Calculated properties

In$_{2}$Ga$_{3}$As$_{3}$S$_{3}$ [Pmm2] | r²SCAN+rVV10 | F$_{vib}$ including zero-point energy at 50 K 34 meV atom⁻¹ | F$_{vib}$ including zero-point energy at 100 K 30 meV atom⁻¹ | F$_{vib}$ including zero-point energy at 200 K 10 meV atom⁻¹ | F$_{vib}$ including zero-point energy at 298 K -19 meV atom⁻¹ | F$_{vib}$ including zero-point energy at 600 K -152 meV atom⁻¹ | F$_{vib}$ including zero-point energy at 1000 K -388 meV atom⁻¹
BaTaSbO$_{6}$ [P$\bar{3}$1c] | r2SCAN | F$_{vib}$ including zero-point energy at 50 K 65 meV atom⁻¹ | F$_{vib}$ including zero-point energy at 100 K 63 meV atom⁻¹ | F$_{vib}$ including zero-point energy at 200 K 51 meV atom⁻¹ | F$_{vib}$ including zero-point energy at 298 K 32 meV atom⁻¹ | F$_{vib}$ including zero-point energy at 600 K -62 meV atom⁻¹ | F$_{vib}$ including zero-point energy at 1000 K -242 meV atom⁻¹
FeCo$_{3}$ [P4/mmm] | r2SCAN | F$_{vib}$ including zero-point energy at 50 K 41 meV atom⁻¹ | F$_{vib}$ including zero-point energy at 100 K 39 meV atom⁻¹ | F$_{vib}$ including zero-point energy at 200 K 27 meV atom⁻¹ | F$_{vib}$ including zero-point energy at 298 K 5 meV atom⁻¹ | F$_{vib}$ including zero-point energy at 600 K -104 meV atom⁻¹ | F$_{vib}$ including zero-point energy at 1000 K -308 meV atom⁻¹
Mg$_{2}$NiO$_{4}$ [Imma] | r²SCAN+U | F$_{vib}$ including zero-point energy at 50 K 80 meV atom⁻¹ | F$_{vib}$ including zero-point energy at 100 K 80 meV atom⁻¹ | F$_{vib}$ including zero-point energy at 200 K 75 meV atom⁻¹ | F$_{vib}$ including zero-point energy at 298 K 64 meV atom⁻¹ | F$_{vib}$ including zero-point energy at 600 K -1 meV atom⁻¹ | F$_{vib}$ including zero-point energy at 1000 K -142 meV atom⁻¹